| crystal | space group | theory | result |
|---|---|---|---|
| CaY2Mg | P4/mmm | r2SCAN | convex hull distance ΔE$_{hull}$ 75 meV atom⁻¹; cohesive energy of the solid 2.99 eV atom⁻¹; density of states at the Fermi energy 0.83 per eV per atom; Sommerfeld constant without mass enhancement 7.80 mJ/(mol K²); mass density 3.07 g cm⁻³ |
| MnFeRhGe | Pmn2$_{1}$ | r2SCAN | convex hull distance ΔE$_{hull}$ 145 meV atom⁻¹; cohesive energy of the solid 4.56 eV atom⁻¹; density of states at the Fermi energy 0.55 per eV per atom; Sommerfeld constant without mass enhancement 5.16 mJ/(mol K²); mass density 9.05 g cm⁻³ |
| Li$_{4}$Ba$_{3}$Sn$_{8}$ | C2/m | r2SCAN | convex hull distance ΔE$_{hull}$ 0.0 meV atom⁻¹; cohesive energy of the solid 3.16 eV atom⁻¹; density of states at the Fermi energy 0.14 per eV per atom; Sommerfeld constant without mass enhancement 4.8 mJ/(mol K²); mass density 5.39 g cm⁻³; spin-orbit-corrected formation energy per atom -0.591 eV atom⁻¹ |
| Ba$_{2}$SrGe$_{2}$ | Immm | r2SCAN | convex hull distance ΔE$_{hull}$ 96 meV atom⁻¹; cohesive energy of the solid 3.31 eV atom⁻¹; density of states at the Fermi energy 0.11 per eV per atom; Sommerfeld constant without mass enhancement 1.30 mJ/(mol K²); mass density 4.76 g cm⁻³ |
| FeNiSi | P$\bar{6}$2m | r2SCAN | convex hull distance ΔE$_{hull}$ 35 meV atom⁻¹; cohesive energy of the solid 5.01 eV atom⁻¹; density of states at the Fermi energy 0.31 per eV per atom; Sommerfeld constant without mass enhancement 2.16 mJ/(mol K²); mass density 6.84 g cm⁻³ |
| Sr$_{2}$Co$_{2}$GaC | Immm | r2SCAN | convex hull distance ΔE$_{hull}$ 93 meV atom⁻¹; cohesive energy of the solid 4.04 eV atom⁻¹; density of states at the Fermi energy 0.39 per eV per atom; Sommerfeld constant without mass enhancement 5.46 mJ/(mol K²); mass density 5.20 g cm⁻³ |
| ScNi5Al4 | P4/mmm | r2SCAN | convex hull distance ΔE$_{hull}$ 32 meV atom⁻¹; cohesive energy of the solid 4.79 eV atom⁻¹; density of states at the Fermi energy 0.53 per eV per atom; Sommerfeld constant without mass enhancement 12.5 mJ/(mol K²); mass density 5.95 g cm⁻³ |
| Mg$_{2}$Ir$_{12}$P$_{7}$ | P$\bar{6}$ | r2SCAN | convex hull distance ΔE$_{hull}$ 54 meV atom⁻¹; cohesive energy of the solid 5.87 eV atom⁻¹; density of states at the Fermi energy 0.43 per eV per atom; Sommerfeld constant without mass enhancement 21.2 mJ/(mol K²); mass density 14.1 g cm⁻³; spin-orbit-corrected formation energy per atom -0.471 eV atom⁻¹ |
| Sc$_{3}$NiCu$_{2}$Al$_{3}$ | P$\bar{6}$2m | r2SCAN | convex hull distance ΔE$_{hull}$ 0.0 meV atom⁻¹; cohesive energy of the solid 4.48 eV atom⁻¹; density of states at the Fermi energy 0.52 per eV per atom; Sommerfeld constant without mass enhancement 11.16 mJ/(mol K²); mass density 4.57 g cm⁻³ |
| Ce$_{2}$NiGa$_{12}$ | P4/nbm | r2SCAN | convex hull distance ΔE$_{hull}$ 0.0 meV atom⁻¹; cohesive energy of the solid 3.56 eV atom⁻¹; density of states at the Fermi energy 0.30 per eV per atom; Sommerfeld constant without mass enhancement 10.8 mJ/(mol K²); mass density 7.01 g cm⁻³ |
| Sr5Nb5O17 | Pnnm | r2SCAN | convex hull distance ΔE$_{hull}$ 0.0 meV atom⁻¹; cohesive energy of the solid 6.50 eV atom⁻¹; density of states at the Fermi energy 0.14 per eV per atom; Sommerfeld constant without mass enhancement 9.2 mJ/(mol K²); mass density 5.26 g cm⁻³ |
| Ru$_{4}$Ga$_{3}$Al | Pmmm | r2SCAN | convex hull distance ΔE$_{hull}$ 2 meV atom⁻¹; cohesive energy of the solid 5.09 eV atom⁻¹; density of states at the Fermi energy 0.83 per eV per atom; Sommerfeld constant without mass enhancement 15.68 mJ/(mol K²); mass density 9.91 g cm⁻³ |
| Mo$_{3}$Rh$_{5}$ | Cmmm | r2SCAN | convex hull distance ΔE$_{hull}$ 71 meV atom⁻¹; cohesive energy of the solid 5.68 eV atom⁻¹; density of states at the Fermi energy 0.77 per eV per atom; Sommerfeld constant without mass enhancement 14.48 mJ/(mol K²); mass density 11.66 g cm⁻³ |
| Mg2AuZn3 | Fmmm | r2SCAN | convex hull distance ΔE$_{hull}$ 39 meV atom⁻¹; cohesive energy of the solid 2.14 eV atom⁻¹; density of states at the Fermi energy 0.24 per eV per atom; Sommerfeld constant without mass enhancement 3.42 mJ/(mol K²); mass density 7.30 g cm⁻³; spin-orbit-corrected formation energy per atom -0.267 eV atom⁻¹ |
| Y$_{3}$ScIn$_{12}$ | P4/mmm | r2SCAN | convex hull distance ΔE$_{hull}$ 1 meV atom⁻¹; cohesive energy of the solid 3.32 eV atom⁻¹; density of states at the Fermi energy 0.48 per eV per atom; Sommerfeld constant without mass enhancement 17.9 mJ/(mol K²); mass density 7.28 g cm⁻³ |
| Ti$_{5}$Cr$_{7}$ | P$\bar{3}$m1 | r2SCAN | convex hull distance ΔE$_{hull}$ 146 meV atom⁻¹; cohesive energy of the solid 3.84 eV atom⁻¹; density of states at the Fermi energy 0.76 per eV per atom; Sommerfeld constant without mass enhancement 21.5 mJ/(mol K²); mass density 6.05 g cm⁻³ |